First-principles data

Within r²SCAN+rVV10, ordered Mg0.5Cd0.5Te (space group R3m, No. 160) is found to have a magnetic moment of 0.00 Bohr magnetons per atom.
Within DFT-r2SCAN, Mg2NF (space group I41/amd) is found to have a specific heat c at T = 300 K of 0.967 kJ/(kg K).
Within r²SCAN+rVV10 with HSE06 band edges, the rhombohedral AlF3(01-12)/trigonal SrZn2P2(0001) heterojunction is found to have a valence band step from SrZn2P2 to AlF3 of -9.00 eV and a conduction band step from SrZn2P2 to AlF3 of 0.30 eV.
Sr5PtBi3 (space group P6_3/mcm, No. 193) was studied in r²SCAN+rVV10, where its ρ equals 6.76 g/cc, its E_hull (compound itself excluded from the hull) equals 53 meV/atom, its E_coh per atom equals 3.64 eV per atom and its electronic DOS g(E_F) equals 0.63 per eV per atom.
TlSrSbI6 (space group P312, No. 149) was studied in r²SCAN+rVV10, where its average Bader volume of Tl equals 33.5 Å³, its average Bader volume of Sr equals 20.5 Å³, its average Bader volume of Sb equals 23.2 Å³ and its average Bader volume of I equals 53.6 Å³.
Within DFT-r2SCAN, BaMgRhIn2 (space group P4/mmm, No. 123) is found to have a volume magnetization μ_0M of 0.061 T and a spin polarisation at the Fermi level of -19 %.
NaC3O3N3H3Cl (space group P6_3/mmc, No. 194) was studied in DFT-r2SCAN, where its principal component of the electric field gradient at the sodium site equals -0.173 ×10²¹ V/m², its EFG asymmetry parameter η at the Na site equals 0.00, its magnitude of the Na quadrupole coupling constant equals 0.436 MHz, its highest nuclear quadrupole resonance frequency of sodium equals 0.218 MHz, its principal component of the electric field gradient at the carbon site equals 2.73 ×10²¹ V/m² and its EFG asymmetry parameter η at the C site equals 0.48.
Ti3NbB4 (space group Cm, No. 8) was studied in DFT-HSE06, where its bulk elastic modulus equals 242 GPa.
Cs2Cu2PaSe4 (space group C2/m) was studied in r²SCAN+rVV10, where its principal component of the electric field gradient at the cesium site equals -8.97 ×10²¹ V/m², its EFG asymmetry parameter η at the Cs site equals 0.01, its magnitude of the Cs quadrupole coupling constant equals 0.744 MHz, its highest nuclear quadrupole resonance frequency of cesium equals 0.159 MHz, its principal component of the electric field gradient at the copper site equals -1.44 ×10²¹ V/m² and its EFG asymmetry parameter η at the Cu site equals 0.87.
Within DFT-r2SCAN, Sc2Sn3Bi (space group I4_1/amd, No. 141) is found to have an average Bader volume of Sc of 13.3 Å³, an average Bader volume of Sn of 30.4 Å³ and an average Bader volume of Bi of 30.3 Å³.
Within r²SCAN+rVV10, CsHoZnSe3 (space group Cmcm, No. 63) (at 600 K) is found to have a cubic-to-harmonic force ratio in percent at classical thermal displacements of 29, a 100 × τ_4ph⁻¹/τ_total⁻¹ for heat-carrying modes of 22 and a wave-like tunneling share of κ_L in percent of 14.
Within DFT-HSE06, BaSnIr2O6 (space group C2/m, No. 12) is found to have a calculated energy band gap of 2.98 eV.
Mg2Zn3Ga8 (space group C2/m, No. 12) was studied in DFT-r2SCAN, where its average Bader volume of Mg equals 7.1 Å³, its average Bader volume of Zn equals 17.9 Å³ and its average Bader volume of Ga equals 21.4 Å³.
Within DFT-HSE06, N on C's site next to interstitial H in 4H-SiC (space group P63mc) is found to have a spin magnetic moment in the +2 charge state of 0 Bohr magnetons and a spin magnetic moment in the 0 charge state of 0 Bohr magnetons.
non-crystalline silicon aluminum yttrium oxynitride (Al/(Si+Al+Y) = 0.24, Y/(Si+Al+Y) = 0.22, N/(N+O) = 0.18) was studied in r²SCAN+rVV10 (remark: a learned potential made the glass; this method failed its lab check; its conductivities tend to be low), where its thermal conductivity (Allen-Feldman, 600 K) equals 1.07 W m⁻¹ K⁻¹.
Sc2Ir5Sn (space group Pbam) was studied in DFT-r2SCAN, where its enthalpy of formation equals -0.74 eV per atom.